DFT results

Pd₃PtSe₄ (No. 84) by r2SCAN meta-GGA → resistivity times mean free path along worst axis 698 ×10⁻¹⁶ Ω m²
Co₂Sn₅ (No. 15) by r2SCAN meta-GGA → resistivity times mean free path along worst axis 24.5 ×10⁻¹⁶ Ω m²
LaMoFe₁₁ (No. 44) by r2SCAN meta-GGA → resistivity times mean free path along worst axis 30.2 ×10⁻¹⁶ Ω m², spin polarisation of current 21 %
TaRu₂Pd (No. 123) by r2SCAN meta-GGA → resistivity times mean free path along worst axis 9.68 ×10⁻¹⁶ Ω m²